Calculated properties

TmCoSi2 (space group No. 63); DFT (r2SCAN); ρλ product along the least favorable axis: 34.3 ×10⁻¹⁶ Ω m²
Cu4Zn3 (space group No. 148); DFT (r2SCAN); ρλ product along the least favorable axis: 7.85 ×10⁻¹⁶ Ω m²
CaGa3Ge (space group No. 8); DFT (r2SCAN); ρλ product along the least favorable axis: 42.4 ×10⁻¹⁶ Ω m²
RhPd14Sb (space group No. 38); DFT (r2SCAN); ρλ product along the least favorable axis: 21.1 ×10⁻¹⁶ Ω m²; charge-current spin polarization Pj: 8 %
Sr3Ag9In2 (space group No. 71); DFT (r2SCAN); ρλ product along the least favorable axis: 23.7 ×10⁻¹⁶ Ω m²
La10In3As3 (space group No. 189); DFT (r2SCAN); ρλ product along the least favorable axis: 51.3 ×10⁻¹⁶ Ω m²; charge-current spin polarization Pj: 0.0 %
La4HfAs5 (space group I4); r²SCAN+rVV10; ρλ product along the least favorable axis: 41.2 ×10⁻¹⁶ Ω m²
Mg2AgAu4Sn (space group R-3m); DFT (r2SCAN); ρλ product along the least favorable axis: 12.7 ×10⁻¹⁶ Ω m²
NiRuAs (space group No. 11); DFT (r2SCAN); ρλ product along the least favorable axis: 49.7 ×10⁻¹⁶ Ω m²
Zr2Pd5Pt5 (space group No. 12); DFT (r2SCAN); ρλ product along the least favorable axis: 19.4 ×10⁻¹⁶ Ω m²
Cr2RhTe4 (space group Fdd2); DFT (r2SCAN); ρλ product along the least favorable axis: 81.7 ×10⁻¹⁶ Ω m²; charge-current spin polarization Pj: 90 %
Y3Ru2Zn3 (space group No. 63); DFT (r2SCAN); ρλ product along the least favorable axis: 27.0 ×10⁻¹⁶ Ω m²
Fe4Si (space group No. 87); DFT (r2SCAN); ρλ product along the least favorable axis: 10.6 ×10⁻¹⁶ Ω m²; charge-current spin polarization Pj: 80 %
HfTa2Cr8Al (space group P3m1); DFT (r2SCAN); ρλ product along the least favorable axis: 17.8 ×10⁻¹⁶ Ω m²
SrMg2Ge (space group P4/nmm); DFT (r2SCAN); ρλ product along the least favorable axis: 553 ×10⁻¹⁶ Ω m²
Ca2Pt3CuSi4 (space group No. 115); DFT (r2SCAN); ρλ product along the least favorable axis: 41.8 ×10⁻¹⁶ Ω m²
YSc4Pd5 (space group No. 123); DFT (r2SCAN); ρλ product along the least favorable axis: 25.3 ×10⁻¹⁶ Ω m²
Ca3Y5 (space group P4/mmm); DFT (r2SCAN); ρλ product along the least favorable axis: 638 ×10⁻¹⁶ Ω m²
Y3Mg3RhPdCu (space group P-6); DFT (r2SCAN); ρλ product along the least favorable axis: 30.2 ×10⁻¹⁶ Ω m²
TiNi14Sn (space group No. 123); DFT (r2SCAN); ρλ product along the least favorable axis: 15.3 ×10⁻¹⁶ Ω m²; charge-current spin polarization Pj: 31 %
La2Ag3In4Ga (space group No. 115); DFT (r2SCAN); ρλ product along the least favorable axis: 29.8 ×10⁻¹⁶ Ω m²
Ag3ZnSn (space group No. 11); DFT (r2SCAN); ρλ product along the least favorable axis: 13.9 ×10⁻¹⁶ Ω m²
Zr4Al11Ge (space group No. 47); DFT (r2SCAN); ρλ product along the least favorable axis: 34.0 ×10⁻¹⁶ Ω m²
Ni5Rh5Pt2 (space group No. 12); DFT (r2SCAN); ρλ product along the least favorable axis: 10.8 ×10⁻¹⁶ Ω m²; charge-current spin polarization Pj: 12 %